DFT results

body-centered tetragonal In(101) on top of tetragonal InGaAs2(112) [zincblende (110)] by r²SCAN+rVV10 with HSE06 band edges (remark: this method failed a lab check: a barrier's change between two metals on one substrate) => n-type Schottky barrier height 0.191 eV, p-type Schottky barrier height 0.368 eV